Simulation summary

r2SCAN+rVV10 run on Cs3MoSe3 in C2/m, monoclinic finished: field gradient Vzz (Mo) = -3.12 ×10²¹ V/m², field gradient's asymmetry (Mo) = 0.33, quadrupole coupling size (Mo) = 1.66 MHz, highest NQR line (Mo) = 0.487 MHz
r2SCAN+rVV10 run on MoSeS3Cl in P-1, triclinic finished: field gradient Vzz (Cl) = 18.2 ×10²¹ V/m², field gradient's asymmetry (Cl) = 0.09, quadrupole coupling size (Cl) = 36.0 MHz, highest NQR line (Cl) = 18.0 MHz
r2SCAN+rVV10 run on RaSr3Br8 in I4/mmm finished: field gradient Vzz (Ra) = 0.013 ×10²¹ V/m², field gradient's asymmetry (Ra) = 0.00, field gradient Vzz (Br) = -3.11 ×10²¹ V/m², field gradient's asymmetry (Br) = 0.17, quadrupole coupling size (Br) = 23.2 MHz, highest NQR line (Br) = 11.7 MHz
r2SCAN+rVV10 run on MgBr2·H2O in Pnma, orthorhombic finished: field gradient Vzz (Mg) = -1.35 ×10²¹ V/m², field gradient's asymmetry (Mg) = 0.17, quadrupole coupling size (Mg) = 6.50 MHz, highest NQR line (Mg) = 1.94 MHz, field gradient Vzz (O) = -15.9 ×10²¹ V/m², field gradient's asymmetry (O) = 0.65